{"formula": "calcium manganese cobalt germanide (CaMnCoGe2)", "sg": "I-4m2, no. 119", "xc": "PBEsol", "current-weighted carrier mean free path ℓ (300 K) [nm]": 8.6, "conductivity spin polarization (σ_maj − σ_min)/(σ_maj + σ_min) [%]": 39}
{"formula": "europium gold germanide (EuAuGe)", "sg": "Imm2, no. 44", "xc": "PBEsol", "current-weighted carrier mean free path ℓ (300 K) [nm]": 8.1, "conductivity spin polarization (σ_maj − σ_min)/(σ_maj + σ_min) [%]": 2}